{"compound": "Ta2Ru2VN5", "space_group": "P-6m2", "method": "PBEsol", "cell volume V [Å³]": 100.0, "number of atoms in the cell": 10}
{"compound": "vanadium (V)", "space_group": "Fd-3m, cubic", "method": "r2SCAN", "cell volume V (24 atoms) [Å³]": 327.6}
{"compound": "Zr2Mo", "space_group": "Fd-3m", "method": "r2SCAN", "cell volume V [Å³]": 1973, "number of atoms in the cell": 96}
{"compound": "Ga3NiSr", "space_group": "I4mm, tetragonal", "method": "OFR2", "cell volume V (10 atoms) [Å³]": 186.4}
{"compound": "Cu2BiScSe4", "space_group": "Amm2", "method": "PBEsol", "cell volume V [Å³]": 388.5, "number of atoms in the cell": 16}
{"compound": "L12 NiAu3", "space_group": "Pm-3m", "method": "PET-OMat-S (machine-learned potential)", "cell volume V (Z = 1) [Å³]": 64.64}
{"compound": "FeO7ScSi2", "space_group": "C2, monoclinic", "method": "r2SCAN+U", "cell volume V [Å³]": 243.8, "number of formula units Z": 2}
{"compound": "Ce3Ga3Ge2O10S3", "space_group": "P-62c, hexagonal", "method": "r2SCAN+rVV10", "cell volume V (42 atoms) [Å³]": 648.1}